According to r2SCAN, ReFeP (rhenium iron phosphide) (space group Pnma, orthorhombic) has an energy above hull of 51 meV/atom, a cohesive energy of 5.46 eV/atom, a states at Fermi level of 0.26 per eV per atom, an unenhanced Sommerfeld coefficient of 1.86 mJ/(mol K²), a density of 13.01 g/cm³ and a formation energy with spin-orbit coupling of -0.239 eV/atom.
According to r2SCAN, the Y-Ni-Pt compound Y4NiPt3 (space group Pmm2, orthorhombic) has an energy above hull of 8 meV/atom, a cohesive energy of 5.87 eV/atom, a states at Fermi level of 0.70 per eV per atom, an unenhanced Sommerfeld coefficient of 13.20 mJ/(mol K²), a density of 9.56 g/cm³ and a formation energy with spin-orbit coupling of -1.078 eV/atom.
According to PBEsol, FeB-type TiSi (space group Pnma) has a lowest optical phonon at the zone centre (negative if imaginary) of 170.7 cm⁻¹, a mean linear thermal expansion coefficient at 300 K of 7.658 10⁻⁶/K, a mean Grüneisen parameter at 300 K of 1.473, a heat capacity at constant pressure at 300 K of 42.70 J/(mol K) and an entropy at 298.15 K of 39.76 J/(mol K). In experiments on TiSi (Pnma), the linear thermal expansion coefficient is 8.8 10⁻⁶/K (293 to 643 K), the heat capacity is 45.4 J/(mol K) (298 K) and the standard entropy is 49 J/(mol K) (orthorhombic, 298 K).
According to r2SCAN, Co-substituted PtAl (2 of 12 Pt sites) has a volume change on forming from the elements of -6.52 %, a heat of formation of -0.983 eV/atom and an energy above competing phases of 0.032 eV/atom.
According to r2SCAN, LaGe3 (space group Cmcm) has an energy above hull of 79 meV/atom, a cohesive energy of 4.39 eV/atom, a states at Fermi level of 0.33 per eV per atom, an unenhanced Sommerfeld coefficient of 3.12 mJ/(mol K²) and a density of 6.37 g/cm³.
According to r2SCAN, the Au-Zn-Ga compound Au8Zn2Ga (space group C2/m, monoclinic) has an energy above hull of 24 meV/atom, a cohesive energy of 3.14 eV/atom, a states at Fermi level of 0.26 per eV per atom, an unenhanced Sommerfeld coefficient of 6.6 mJ/(mol K²), a density of 15.77 g/cm³ and a formation energy with spin-orbit coupling of -0.130 eV/atom.
According to r2SCAN+rVV10, Ca3BiTe (space group Cmce) has an isochoric heat capacity (50 K) of 55.0 J/(mol K), an isochoric heat capacity (100 K) of 95.0 J/(mol K), an isochoric heat capacity (200 K) of 116.0 J/(mol K), an isochoric heat capacity (298 K) of 120.5 J/(mol K), an isochoric heat capacity (600 K) of 123.5 J/(mol K) and an isochoric heat capacity (1000 K) of 124.5 J/(mol K).
According to r2SCAN, the Sc-Hf compound Sc7Hf2 (space group P-31m, trigonal) has an energy above hull of 89 meV/atom, a cohesive energy of 4.46 eV/atom, a states at Fermi level of 1.10 per eV per atom, an unenhanced Sommerfeld coefficient of 23.40 mJ/(mol K²), a density of 5.13 g/cm³ and a formation energy with spin-orbit coupling of 0.086 eV/atom.